Computed values

Crystal & Space group & Theory & Remark & Net magnetic moment per formula unit [μB] \\
\hline
Na2HfS3 & Cmcm & HSE06 & - & 0.00 \\
PbTlHf12Ge4C6 & P-6 & r²SCAN & - & 0.00 \\
Ta2Sr2O7 & Cmc2_1 & r²SCAN & - & 0.00 \\
ZnMgTe2 & I-42d & r²SCAN & - & 0.00 \\
TaRuBa2O6 & Fm-3m & rev-vdW-DF2 & - & 1.03 \\
AlCs2ClF4 & I4/mcm & r²SCAN & - & 0.00 \\
CrTiN2 & Imma & PBEsol & another spin order may be lower & 2.14 \\
CaPbSnTe3 & Imm2 & r2SCAN+rVV10 & - & 0.00 \\
CaAl2Sb2O7 & R-3c & HSE06 & - & 0.00 \\
Bi2Au & Pa-3 & r²SCAN & - & 0.00 \\
CuTe2I & P2_1/c & PBE & - & 0.00 \\
Sn2MgCaSr2 & P4_2/nmc & r2SCAN+rVV10 & - & 0.00 \\
In2Se2S & I4_1md & HSEsol & - & 0.00 \\
AlCr2VO6 & R3 & r²SCAN & not the ground state & 8.0 \\
Cd10Au4As & R3m & r²SCAN & - & 0.00 \\
Ge3Si & P3m1 & r²SCAN & - & 0.00 \\
AlCo2TlO6 & C2/m & r2SCAN+rVV10 & - & 0.00 \\
In2La4O & I4/mmm & r2SCAN+rVV10 & - & 0.00 \\
half-Heusler CuMgSb & F-43m & PBE & - & 0.00 \\
NbGe6 & P6/mmm & r²SCAN & - & 0.00 \\
Be13C5N2 & R3m & r²SCAN & - & 0.00 \\
BeSr2O3 & C2/c & r2SCAN+rVV10 & - & 0.00 \\
Cr6Ag11O24 & C2/m & r2SCAN+U & the magnetic order is undecided & 0.88 \\
CdAg2GeSe4 & Pna2_1 & HSE06 & - & 0.00 \\
PdHgS2 & I4_1/a & r2SCAN+rVV10 & - & 0.00 \\
Fe2MnO4 & Fd-3m & RPBE & - & 7.00 \\
Ca3ZnO4 & P3121 & r²SCAN & - & 0.00 \\
Au3YO3 & P6_3/mmc & r²SCAN & - & 0.00 \\
Sn2Zn3Na2S8 & Pc & r²SCAN & - & 0.00 \\
RhIr3Mn2Ta2 & Fmmm & LDA & another spin order may be lower & 4.94 \\
Cu2TlSbS4 & C222_1 & HSE06 & - & 0.00 \\
Au6Cs5 & P4/mmm & r²SCAN & - & 0.00 \\